crystal & space group & system & theory & remark & result \\
\hline
tetragonal Pd4Ni5 & I4/m & - & DFT (PBEsol) & - & heat of formation 0.1 eV/atom \\
tetragonal MgInSn & I4mm & - & r2SCAN meta-GGA & - & L* 95; redness (a*) 0.00; b* coordinate in CIELAB colour space 0.00; CIELAB chroma C* 0.00 \\
hexagonal LiAuC2 & P-6m2 & - & r2SCAN+SOC & - & r2SCAN band gap with spin-orbit coupling 1.28 eV \\
orthorhombic LaSc2Ge4 & Immm & - & r2SCAN meta-GGA & - & magnitude of the Sc quadrupole coupling constant 0.469 MHz; highest Sc NQR frequency 0.100 MHz \\
orthorhombic BeIrSbSe2 & Pca21 & - & HSE06 hybrid DFT & - & calculated minimum direct energy gap 2.35 eV \\
rhombohedral Ag3InF6 & R-3c & - & r2SCAN meta-GGA & - & CBM effective mass 0.48 m0 \\
monoclinic Ba2SrMoO6 & C2/m & positive charge carriers (holes) & HSE06+SOC & - & Seebeck coefficient (1e+18 cm⁻³ doping, 600 K) 785 uV/K; Seebeck coefficient (1e+19 cm⁻³ doping, 600 K) 587 uV/K; Seebeck coefficient (1e+20 cm⁻³ doping, 600 K) 390 uV/K; Seebeck coefficient (1e+21 cm⁻³ doping, 600 K) 203 uV/K \\
monoclinic MnCrSbF6 & C2/c & - & r2SCAN+U & - & max. atomic-sphere spin moment ms 4.22 μ_B \\
orthorhombic AlCrS3 & Cmc21 & - & r2SCAN+rVV10 shifted to the HSE06 gap & - & static index of refraction (electronic only) 2.56; ε∞ 6.58; index of refraction at 589 nm 2.81; zero-frequency electronic birefringence Δn(0) 0.133; Δn(589 nm) 0.171; direct absorption edge (α = 1 μm⁻¹) 2.46 eV \\
Pt7In3 & C2/m & - & r2SCAN meta-GGA & metallic, and in good metals electrons carry most of the heat & Pugh's ratio B/G 3.80; speed of sound (longitudinal) 3.99 km/s; shear wave velocity 1.76 km/s; average elastic wave velocity vm 1.99 km/s; θ_Debye 232 K; κL,min 0.65 W m⁻¹ K⁻¹ \\
4H-SiC & P63mc & As on Si's site next to P on Si's site & r2SCAN meta-GGA & - & binding energy (> 0 is attractive) for As_Si^{•} + P_Si^{•} ⇌ (As_Si-P_Si)^{••} -0.45 eV \\
MgO & Fm-3m & electrons & HSE06+SOC & - & highest power factor normalised by the relaxation time at room temperature 2.5 ×10¹⁰ W/(m K² s); highest power factor normalised by the relaxation time at 600 K 7.0 ×10¹⁰ W/(m K² s); highest power factor normalised by the relaxation time at 900 K 13 ×10¹⁰ W/(m K² s) \\